Experiment gives Cu2ZnSiTe4 (I-42m) a band gap of 1.47 eV (stannite, 300 K, direct). When stannite Cu2ZnSiTe4 (I-42m, No. 121) is calculated with HSE06, the calculated minimum direct band gap is 1.11 eV.

When CdZn2Te3 (C222_1, No. 20) is calculated with r²SCAN, the lowest Γ-point phonon frequency excluding acoustic modes (imaginary reported as negative) is 39.62 1/cm, the directionally averaged lattice thermal conductivity κL at room temperature is 6.290 W m⁻¹ K⁻¹ and the κl,avg (300 K, no isotope scattering) is 6.427 W m⁻¹ K⁻¹.